Computed values

lithium copper bromide Li<sub>3</sub>CuBr<sub>6</sub> in R3, No. 146; DFT-r2SCAN; volume: 23 Å³ per atom
KSrScSi<sub>2</sub>O<sub>7</sub> in P2<sub>1</sub>/c, No. 14; DFT-r2SCAN; electron DOS mass m<sub>de</sub>: 1.7 m_0; conduction-band effective DOS at room temperature: 5.8e+19 cm^-3; energy distance from the lowest conduction band to the next: 0.02 eV; hole effective mass m<sub>p</sub>*: 2.5 m_0; DOS effective mass m*<sub>DOS</sub> (holes): 2.4 m_0; effective density of states for holes at room temperature: 9.4e+19 cm^-3
intermetallic Zr<sub>2</sub>Ga<sub>3</sub> in Fdd2, No. 43; r²SCAN+rVV10, for the best-conducting or the mean polarisation (remark: above a zero of ε1 at 0.95 eV that is too damped to count); energy of the lowest-lying plasmon mode for the most conducting or the mean polarization: 15.96 eV
pyrochlore-type Pd<sub>2</sub>In<sub>2</sub>O<sub>7</sub>; DFT-r2SCAN; average QTAIM charge of Pd: 1.54 e; average QTAIM charge of In: 1.99 e; average QTAIM charge of O: -1.01 e
film of TaC(100) on tetragonal BaTiO<sub>3</sub>(100); r²SCAN+rVV10; shortest interatomic distance across the interface: 2.06 Å; interfacial dipole energy: -0.62 eV
La3Ni2 in C2/m; DFT-r2SCAN; μ_0M_s: 0.030 T; spin polarization at the Fermi level: 6 %
Hf<sub>4</sub>BiAsP<sub>2</sub> in P-6m2, No. 187; DFT-r2SCAN; ⟨V<sub>Bader</sub>⟩(Hf): 14.2 Å^3; ⟨V<sub>Bader</sub>⟩(Bi): 31.4 Å^3; ⟨V<sub>Bader</sub>⟩(As): 25.7 Å^3; ⟨V<sub>Bader</sub>⟩(P): 22.9 Å^3
intermetallic Pd<sub>2</sub>ZnAl in P4/mmm, No. 123; DFT-HSE06; lowest optical phonon frequency at Γ (imaginary shown as negative): 102.2 1/cm
monoclinic HfO2 in P21/c, Sn on Hf's site next to Ta on Hf's site; DFT-r2SCAN (remark: some electrons of Sn_Hf–Ta_Hf(-2) may be the host's own); pair binding energy for Sn<sub>Hf</sub>′′ + Ta<sub>Hf</sub><sup>×</sup> → (Sn<sub>Hf</sub>–Ta<sub>Hf</sub>)′′ (positive = bound): 0.19 eV
Ag2In2GeS6 in Cc; DFT-r2SCAN; energy separation ΔE to the next valence band: 0.06 eV
cubic Laves phase YCo<sub>2</sub>, (110) face, terminated by a half-occupied layer of Co over YCo; DFT-r2SCAN; mean specific surface energy: 1.58 J m⁻²; tensile surface stress averaged over both faces and all in-plane directions: 1.5 N/m
Cs2PdI2Cl4 in I4/mmm; r²SCAN+rVV10 (remark: without LO-TO splitting); highest Γ-point phonon frequency: 336 1/cm